Calculations on holes in Ca2MgAl2Si3O12 (P1) with HSE06+SOC (remark: The holes are so heavy that they may hop rather than move in bands, which the calculation assumes) yield a Seebeck coefficient at 600 K and a carrier concentration of 1e+18 cm⁻³ of 842 μV K⁻¹, a Seebeck coefficient at 600 K and a carrier concentration of 1e+19 cm⁻³ of 644 μV K⁻¹, a Seebeck coefficient at 600 K and a carrier concentration of 1e+20 cm⁻³ of 446 μV K⁻¹ and a Seebeck coefficient at 600 K and a carrier concentration of 1e+21 cm⁻³ of 245 μV K⁻¹.
Calculations on p-type conduction in BaFPt (R-3m, rhombohedral) with r²SCAN+SOC (remark: The undoped crystal's own electrons and holes change the coefficient by 10 μV/K or more up to 10¹⁹ per cm³ at 600 K and up to 10²⁰ at 900 K, and the second set's often at heavier doping and lower temperature too. Those values, of which some even have their sign reversed, hang on the gap, and on giving electrons and holes the same relaxation time. r2SCAN usually makes a gap too narrow. HSE06 gives these bands a gap of 0.75 eV) yield a Seebeck coefficient at 600 K and a carrier concentration of 1e+18 cm⁻³ of -211 μV K⁻¹, a Seebeck coefficient at 600 K and a carrier concentration of 1e+19 cm⁻³ of 447 μV K⁻¹, a Seebeck coefficient at 600 K and a carrier concentration of 1e+20 cm⁻³ of 402 μV K⁻¹ and a Seebeck coefficient at 600 K and a carrier concentration of 1e+21 cm⁻³ of 202 μV K⁻¹.
With r²SCAN+SOC, we obtain for n-type conduction in boron subarsenide (B6As) (R-3m, rhombohedral) a Seebeck coefficient at 600 K and a carrier concentration of 1e+18 cm⁻³ of -579 μV K⁻¹, a Seebeck coefficient at 600 K and a carrier concentration of 1e+19 cm⁻³ of -382 μV K⁻¹, a Seebeck coefficient at 600 K and a carrier concentration of 1e+20 cm⁻³ of -196 μV K⁻¹ and a Seebeck coefficient at 600 K and a carrier concentration of 1e+21 cm⁻³ of -66 μV K⁻¹.
Calculations on p-type conduction in Ba3O9Te2 (P6_3/mmc, hexagonal) with HSE06+SOC yield a Seebeck coefficient at 600 K and a carrier concentration of 1e+18 cm⁻³ of 756 μV K⁻¹, a Seebeck coefficient at 600 K and a carrier concentration of 1e+19 cm⁻³ of 558 μV K⁻¹, a Seebeck coefficient at 600 K and a carrier concentration of 1e+20 cm⁻³ of 361 μV K⁻¹ and a Seebeck coefficient at 600 K and a carrier concentration of 1e+21 cm⁻³ of 173 μV K⁻¹.
With HSE06+SOC, we obtain for p-type conduction in beta-calcium pentafluoroaluminate (remark: The holes are so heavy that they may hop rather than move in bands, which the calculation assumes) a Seebeck coefficient at 600 K and a carrier concentration of 1e+18 cm⁻³ of 847 μV K⁻¹, a Seebeck coefficient at 600 K and a carrier concentration of 1e+19 cm⁻³ of 649 μV K⁻¹, a Seebeck coefficient at 600 K and a carrier concentration of 1e+20 cm⁻³ of 450 μV K⁻¹ and a Seebeck coefficient at 600 K and a carrier concentration of 1e+21 cm⁻³ of 251 μV K⁻¹.
Calculations on n-type conduction in Br6Pb2Pd (P2_1/c, monoclinic) with r²SCAN+SOC (remark: The undoped crystal's own electrons and holes change the coefficient by 10 μV/K or more up to 10¹⁸ per cm³ at 900 K, and the second set's often at heavier doping and lower temperature too. Those values hang on the gap, and on giving electrons and holes the same relaxation time. r2SCAN usually makes a gap too narrow. HSE06 gives these bands a gap of 2.34 eV) yield a Seebeck coefficient at 600 K and a carrier concentration of 1e+18 cm⁻³ of -732 μV K⁻¹, a Seebeck coefficient at 600 K and a carrier concentration of 1e+19 cm⁻³ of -533 μV K⁻¹, a Seebeck coefficient at 600 K and a carrier concentration of 1e+20 cm⁻³ of -335 μV K⁻¹ and a Seebeck coefficient at 600 K and a carrier concentration of 1e+21 cm⁻³ of -135 μV K⁻¹.
With HSE06+SOC, we obtain for n-type conduction in elpasolite cesium sodium yttrium fluoride a Seebeck coefficient at 600 K and a carrier concentration of 1e+18 cm⁻³ of -482 μV K⁻¹, a Seebeck coefficient at 600 K and a carrier concentration of 1e+19 cm⁻³ of -287 μV K⁻¹ and a Seebeck coefficient at 600 K and a carrier concentration of 1e+20 cm⁻³ of -115 μV K⁻¹.
Calculations on holes in AgNbTeO6 (P-31c) with r²SCAN+SOC (remark: The undoped crystal's own electrons and holes change the coefficient by 10 μV/K or more up to 10¹⁸ per cm³ at 600 K and up to 10¹⁹ at 900 K, and the second set's often at heavier doping and lower temperature too. Those values, of which some even have their sign reversed, hang on the gap, and on giving electrons and holes the same relaxation time. r2SCAN usually makes a gap too narrow. HSE06 gives these bands a gap of 1.99 eV) yield a Seebeck coefficient at 600 K and a carrier concentration of 1e+18 cm⁻³ of 721 μV K⁻¹, a Seebeck coefficient at 600 K and a carrier concentration of 1e+19 cm⁻³ of 575 μV K⁻¹, a Seebeck coefficient at 600 K and a carrier concentration of 1e+20 cm⁻³ of 378 μV K⁻¹ and a Seebeck coefficient at 600 K and a carrier concentration of 1e+21 cm⁻³ of 187 μV K⁻¹.